Task: estimate the a dielectric-dependent hybrid + spin-orbit coupling result for β-Al0.25In0.5Ga1.25O3/β-Al1.25Ga0.75O3 on β-Ga2O3(010).
Answer: Ec(β-Al1.25Ga0.75O3) - Ec(β-Al0.25In0.5Ga1.25O3) 1.574 eV, calculated bandgap of β-Al0.25In0.5Ga1.25O3 4.582 eV and calculated bandgap of β-Al1.25Ga0.75O3 6.367 eV

Q: What does HSE06 + spin-orbit coupling give for the Ge1−xSnx (x = 0.125)–Si0.21875Ge0.65625Sn0.125 heterointerface grown on Ge0.875Sn0.125(001)?
A: The Ec(Si0.21875Ge0.65625Sn0.125) - Ec(Ge0.875Sn0.125) is 0.282 eV, the Ev(Ge0.875Sn0.125) - Ev(Si0.21875Ge0.65625Sn0.125) is 0.106 eV, the calculated bandgap of Ge0.875Sn0.125 is 0.268 eV and the calculated bandgap of Si0.21875Ge0.65625Sn0.125 is 0.656 eV.

Task: estimate the HSE06 + spin-orbit coupling result for the InxGa1−xAs (x = 0.25)–InxGa1−xAs (x = 0.6875) heterointerface grown on InP(001).
Answer: Ec(In0.6875Ga0.3125As) - Ec(In0.25Ga0.75As) -0.164 eV, Ev(In0.25Ga0.75As) - Ev(In0.6875Ga0.3125As) 0.033 eV, calculated bandgap of In0.25Ga0.75As 0.609 eV and calculated bandgap of In0.6875Ga0.3125As 0.477 eV

Q: What does HSE06 + spin-orbit coupling give for In0.125Ga0.875Sb/Al0.5625Ga0.4375Sb on In0.125Ga0.875Sb(001)?
A: The Ec(Al0.5625Ga0.4375Sb) - Ec(In0.125Ga0.875Sb) is 0.537 eV, the Ev(In0.125Ga0.875Sb) - Ev(Al0.5625Ga0.4375Sb) is 0.263 eV, the calculated bandgap of In0.125Ga0.875Sb is 0.416 eV and the calculated bandgap of Al0.5625Ga0.4375Sb is 1.216 eV.

Task: estimate the HSE06 + spin-orbit coupling result for the GaAs1−xSbx (x = 0.8125)–InxGa1−xAs (x = 0.75) heterointerface grown on InP(001).
Answer: Ec(In0.75Ga0.25As) - Ec(GaAs0.1875Sb0.8125) -0.787 eV, Ev(GaAs0.1875Sb0.8125) - Ev(In0.75Ga0.25As) 0.605 eV, calculated bandgap of GaAs0.1875Sb0.8125 0.630 eV and calculated bandgap of In0.75Ga0.25As 0.448 eV

Q: What does HSE06 + spin-orbit coupling give for the AlxGa1−xAs (x = 0.875)–GaAs heterointerface grown on GaAs(001)?
A: The Ec(GaAs) - Ec(Al0.875Ga0.125As) is -0.152 eV, the Ev(Al0.875Ga0.125As) - Ev(GaAs) is -0.509 eV, the calculated bandgap of Al0.875Ga0.125As is 1.965 eV and the calculated bandgap of GaAs is 1.304 eV.

Q: What does HSE06 + spin-orbit coupling give for the In0.375Al0.1875Ga0.4375As–Al0.4375Ga0.5625As0.4375Sb0.5625 heterointerface grown on InP(001)?
A: The Ec(Al0.4375Ga0.5625As0.4375Sb0.5625) - Ec(In0.375Al0.1875Ga0.4375As) is 0.668 eV, the Ev(In0.375Al0.1875Ga0.4375As) - Ev(Al0.4375Ga0.5625As0.4375Sb0.5625) is -0.311 eV, the calculated bandgap of In0.375Al0.1875Ga0.4375As is 0.926 eV and the calculated bandgap of Al0.4375Ga0.5625As0.4375Sb0.5625 is 1.284 eV.

Q: What does HSE06 + spin-orbit coupling give for the GaAs–In0.375Al0.625As0.1875P0.8125 heterointerface grown on GaAs(110)?
A: The Ec(In0.375Al0.625As0.1875P0.8125) - Ec(GaAs) is 0.107 eV, the Ev(GaAs) - Ev(In0.375Al0.625As0.1875P0.8125) is 0.672 eV, the calculated bandgap of GaAs is 1.30 eV and the calculated bandgap of In0.375Al0.625As0.1875P0.8125 is 2.08 eV.

Task: estimate the HSE06 + spin-orbit coupling result for the Si1−xGex (x = 0.90625)–AlAs1−xPx (x = 0.0625) heterointerface grown on GaAs(110) (remark: this method failed a lab check: barrier for electrons).
Answer: Ec(AlAs0.9375P0.0625) - Ec(Si0.09375Ge0.90625) -0.011 eV

Task: estimate the HSE06 + spin-orbit coupling result for MgTe/CdTe on Cd0.375Mg0.625Te(001).
Answer: Ec(CdTe) - Ec(MgTe) -1.012 eV, Ev(MgTe) - Ev(CdTe) -0.706 eV, calculated bandgap of MgTe 2.980 eV and calculated bandgap of CdTe 1.262 eV

Q: What does a dielectric-dependent hybrid + spin-orbit coupling give for the SrSnxTi1−xO3 (x = 0.5)–YGaO3 heterointerface grown on SrTiO3(001) (remark: this method failed a lab check: barrier for electrons)?
A: The Ec(YGaO3) - Ec(SrSn0.5Ti0.5O3) is 0.896 eV.

Task: estimate the HSE06 + spin-orbit coupling result for the AlxGa1−xAs (x = 0.75)–Ge heterointerface grown on Cd0.1875Mg0.8125S(110) (remark: this method failed a lab check: barrier for electrons).
Answer: Ec(Ge) - Ec(Al0.75Ga0.25As) -0.262 eV

Task: estimate the HSE06 + spin-orbit coupling result for the ZnS1−xTex (x = 0.3125)–MgS1−xTex (x = 0.0625) heterointerface grown on GaAs(001).
Answer: Ec(MgS0.9375Te0.0625) - Ec(ZnS0.6875Te0.3125) 0.430 eV, Ev(ZnS0.6875Te0.3125) - Ev(MgS0.9375Te0.0625) 1.167 eV, calculated bandgap of ZnS0.6875Te0.3125 2.033 eV and calculated bandgap of MgS0.9375Te0.0625 3.631 eV

Q: What does HSE06 + spin-orbit coupling give for Hg0.1875Cd0.8125S/MgS0.25Se0.75 on InP(001)?
A: The Ec(MgS0.25Se0.75) - Ec(Hg0.1875Cd0.8125S) is 1.477 eV, the Ev(Hg0.1875Cd0.8125S) - Ev(MgS0.25Se0.75) is 0.419 eV, the calculated bandgap of Hg0.1875Cd0.8125S is 1.727 eV and the calculated bandgap of MgS0.25Se0.75 is 3.623 eV.

Task: estimate the a dielectric-dependent hybrid + spin-orbit coupling result for the Ba0.5Pb0.5Hf0.75Sn0.25O3–SrxPb1−xSnO3 (x = 0.5) heterointerface grown on NdScO3(001) (remark: this method failed a lab check: barrier for electrons).
Answer: Ec(Sr0.5Pb0.5SnO3) - Ec(Ba0.5Pb0.5Hf0.75Sn0.25O3) -0.724 eV

Task: estimate the HSE06 + spin-orbit coupling result for the GaAs–AlxGa1−xAs (x = 0.3125) heterointerface grown on AlAs0.875P0.125(001).
Answer: Ec(Al0.3125Ga0.6875As) - Ec(GaAs) 0.235 eV, Ev(GaAs) - Ev(Al0.3125Ga0.6875As) 0.181 eV, calculated bandgap of GaAs 1.31 eV and calculated bandgap of Al0.3125Ga0.6875As 1.73 eV

Task: estimate the HSE06 + spin-orbit coupling result for the AlxGa1−xAs (x = 0.9375)–In0.1875Ga0.8125P0.8125Sb0.1875 heterointerface grown on GaAs(001).
Answer: Ec(In0.1875Ga0.8125P0.8125Sb0.1875) - Ec(Al0.9375Ga0.0625As) 0.157 eV, Ev(Al0.9375Ga0.0625As) - Ev(In0.1875Ga0.8125P0.8125Sb0.1875) -0.440 eV, calculated bandgap of Al0.9375Ga0.0625As 1.968 eV and calculated bandgap of In0.1875Ga0.8125P0.8125Sb0.1875 1.684 eV

Task: estimate the HSE06 + spin-orbit coupling result for the GaAs1−xSbx (x = 0.3125)–ZnSe1−xTex (x = 0.5) heterointerface grown on ZnSe0.5Te0.5(110) (remark: this method failed a lab check: barrier for electrons).
Answer: Ec(ZnSe0.5Te0.5) - Ec(GaAs0.6875Sb0.3125) 0.588 eV

Q: What does HSE06 + spin-orbit coupling give for the InxGa1−xP (x = 0.4375)–GaAs heterointerface grown on GaAs(001)?
A: The Ec(GaAs) - Ec(In0.4375Ga0.5625P) is -0.192 eV, the Ev(In0.4375Ga0.5625P) - Ev(GaAs) is -0.459 eV, the calculated bandgap of In0.4375Ga0.5625P is 1.955 eV and the calculated bandgap of GaAs is 1.304 eV.

Task: estimate the HSE06 + spin-orbit coupling result for the GaAs–GaAs1−xPx (x = 0.1875) heterointerface grown on GaAs(110).
Answer: Ec(GaAs0.8125P0.1875) - Ec(GaAs) 0.065 eV, Ev(GaAs) - Ev(GaAs0.8125P0.1875) 0.063 eV, calculated bandgap of GaAs 1.304 eV and calculated bandgap of GaAs0.8125P0.1875 1.433 eV

Task: estimate the HSE06 + spin-orbit coupling result for Al0.75Ga0.25As/Al0.375Ga0.625As on GaAs(001).
Answer: Ec(Al0.375Ga0.625As) - Ec(Al0.75Ga0.25As) 0.072 eV, Ev(Al0.75Ga0.25As) - Ev(Al0.375Ga0.625As) -0.220 eV, calculated bandgap of Al0.75Ga0.25As 1.961 eV and calculated bandgap of Al0.375Ga0.625As 1.812 eV

Q: What does HSE06 + spin-orbit coupling give for the Zn0.125Cd0.8125Mg0.0625Se–CdSe heterointerface grown on GaSb(001)?
A: The Ec(CdSe) - Ec(Zn0.125Cd0.8125Mg0.0625Se) is -0.115 eV, the Ev(Zn0.125Cd0.8125Mg0.0625Se) - Ev(CdSe) is -0.025 eV, the calculated bandgap of Zn0.125Cd0.8125Mg0.0625Se is 1.527 eV and the calculated bandgap of CdSe is 1.388 eV.

Q: What does HSE06 + spin-orbit coupling give for the InAs–AlP1−xSbx (x = 0.8125) heterointerface grown on InAs(001)?
A: The Ec(AlP0.1875Sb0.8125) - Ec(InAs) is 1.156 eV, the Ev(InAs) - Ev(AlP0.1875Sb0.8125) is -0.115 eV, the calculated bandgap of InAs is 0.300 eV and the calculated bandgap of AlP0.1875Sb0.8125 is 1.340 eV.

Q: What does HSE06 + spin-orbit coupling give for In0.1875Al0.8125N/Al0.25Ga0.75N on GaN(0001)?
A: The Ec(Al0.25Ga0.75N) - Ec(In0.1875Al0.8125N) is -0.0352 eV and the calculated bandgap of Al0.25Ga0.75N is 3.68 eV.